{"compound": "Ni3RhGa4", "space_group": "R3", "method": "r2SCAN", "current spin polarization (I_maj − I_min)/(I_maj + I_min) [%]": 0.00, "lowest Drude plasma frequency in any crystal direction [eV]": 3.91, "maximum plasma frequency over all directions [eV]": 4.32, "ρλ [10⁻¹⁶ Ω m²]": 11.8, "resistivity–mean free path product along the most favorable axis [10⁻¹⁶ Ω m²]": 10.7, "highest ρλ among the transport axes [10⁻¹⁶ Ω m²]": 12.4}
{"compound": "CaScTe2", "space_group": "R-3m", "method": "r2SCAN", "current spin polarization (I_maj − I_min)/(I_maj + I_min) [%]": 0.00, "lowest Drude plasma frequency in any crystal direction [eV]": 2.75, "maximum plasma frequency over all directions [eV]": 3.79, "ρλ [10⁻¹⁶ Ω m²]": 20.2, "resistivity–mean free path product along the most favorable axis [10⁻¹⁶ Ω m²]": 17.2, "highest ρλ among the transport axes [10⁻¹⁶ Ω m²]": 31.4}